| Compound | Space group | System | experiment | Method | Remark | Result |
|---|---|---|---|---|---|---|
| C18H4Cl4As4S4 | P-1 | - | - | rVV10 | - | volume 16 Å³ per atom |
| monoclinic AgCdInS₃ | Cm | - | - | HSE06 hybrid DFT | - | total magnetic moment per atom 0.0 μB/atom |
| 1L HfS₂ in contact with IrO₂(110) | - | - | - | r²SCAN+rVV10 with HSE06 band edges | this method failed a lab check: a barrier's change between two contacts, against spectra | n-type Schottky barrier 0.965 eV; p-type Schottky barrier 1.09 eV |
| cubic GaP(100)/monoclinic InGa₃N₄(010) [wurtzite (11-20)] heterojunction | - | - | - | r²SCAN+rVV10 with HSE06 band edges | - | valence band offset of the film with respect to the substrate 0.604 eV; conduction band offset of the film with respect to the substrate 0.629 eV |
| RbCl | Pm-3m | - | RbCl (NaCl type, Fm-3m): band gap = 8.2 eV | HSE06 hybrid DFT | - | calculated VBM–CBM gap 6.5 eV |
| triclinic Na₄ZnP₆O₁₈·6H₂O | P-1 | - | - | r2SCAN meta-GGA | - | G-modulus 17.7 GPa; tensile modulus 44.9 GPa; Poisson's ratio 0.27; mass density 2.35 g/cc; bulk modulus B 31.7 GPa; elastic anisotropy (universal index) 0.58 |
| monoclinic MgZrSe₃ | P2₁/m | T/K = 300 | - | r²SCAN+rVV10 | - | median speed of heat-carrying phonons along the highest-κ direction 1.6 km s⁻¹; median lifetime of heat-carrying phonons along the direction of highest thermal conductivity 6.0 ps |
| monoclinic PrPt₈P₂ | C2/m | (001) facet | - | r2SCAN meta-GGA | - | electron work function 5.1 eV |